crystal, symmetry, method, remark, result
cubic CeB6, No. 221, LAK, -, unit cell volume 71.61 Å³; number of formula units Z 1; volume per atom 10.23 Å³
tetragonal AlCdIr2, No. 123, vdW-DF3-opt2, -, unit cell volume 60.39 Å³; number of formula units Z 1
tetragonal VZr7Ba8O24, No. 139, r2SCAN0, -, unit cell volume (160 atoms) 2294 Å³
hexagonal ZnCsP, No. 194, WC, -, unit cell volume 164.4 Å³; number of formula units Z 2
tetragonal Al2TiTa, No. 139, PET-OMAD-S (machine-learned potential), -, volume of the conventional unit cell (Z = 2) 127.7 Å³; volume per atom 15.96 Å³
triclinic In2Au13, No. 2, DFT-r2SCAN, -, unit cell volume 282.1 Å³; number of formula units Z 1; volume per atom 18.81 Å³
rhombohedral AlAuTe2, No. 160, PET-OMat-S (machine-learned potential), -, "unit cell volume (hexagonal axes, 12 atoms) 380.3 Å³; volume per atom 31.69 Å³"
HfZrC2, P4/mmm, DFT-PBE, -, cell volume V (4 atoms) 51.21 Å³
orthorhombic GaInLi2Se2Te2, No. 42, DFT-HSE06, -, unit-cell volume 887.5 Å³; number of atoms in the cell 32; volume per atom 27.74 Å³
Heusler GaRu2Mn, No. 225, PET-OMat-S (machine-learned potential), not the ground state, volume of the unit cell (Z = 4) 215.0 Å³
orthorhombic PtW, No. 51, DFT (LDA), -, unit cell volume 59.23 Å³; number of formula units Z 2; volume per atom 14.81 Å³
monoclinic CrBi2SbS6, No. 11, r2SCAN+rVV10, -, volume of the unit cell (40 atoms) 944.0 Å³
hexagonal Cu2YMg, No. 194, DFT-r2SCAN, -, conventional cell volume (Z = 2) 148.1 Å³
tetragonal Os4FeMn3, No. 123, DFT-r2SCAN, -, unit-cell volume (Z = 1) 105.9 Å³
tetragonal PbMn3, No. 99, MACE-MPA-0 (machine-learned potential), doubtful, conventional cell volume 64.78 Å³; number of atoms in the cell 4
scheelite-type VScO4, No. 88, DFT-PBEsol, -, conventional cell volume 247.7 Å³; number of atoms in the cell 24